Simulation summary

Crystal  Symmetry  System  Theory  Electronic specific heat coefficient [mJ/(mol K²)]
CrAl₄  Im3̄m  -  PBEsol+DMFT  0.310
Ti2VSe6  C2/m  on the lattice of Mo2VSe6  PBEsol+DMFT  20.673
Ir₃Rh  P6₃/mmc  -  PBEsol+DMFT  11.696
ZrNbMn2  P4/mmm  (110) surface, 6.5 Å film  PBEsol+DMFT  47.36
Co₂Al₂Ge  P3̄m1  -  PBEsol+DMFT  9.010
Ni8Si  I4/mmm  -  PBEsol+DMFT  72.531
WMo₂O₈  P3̄m1  -  PBEsol+DMFT  7.92
Ti₄PdCu  I422  -  PBEsol+DMFT  24.504
CoRuPt₂Ni₃  Imm2  -  PBEsol+DMFT  67.865
cubic perovskite LaCuO₃  -  under 8 GPa  PBEsol+DMFT  3.235
Pd₅BiSe₂  I4/mmm  -  PBEsol+DMFT  9.120
Rb2PdAuF6  Fm-3m  -  PBEsol+DMFT  30.07
CdNi₂  Pnma  -  PBEsol+DMFT  12.525
Ti₂VSnSe₈  P3m1  -  PBEsol+DMFT  28.96
Heusler TaCo₂Ga  -  -  PBEsol+DMFT  20.632
NbCu₄  R3̄m  -  PBEsol+DMFT  5.270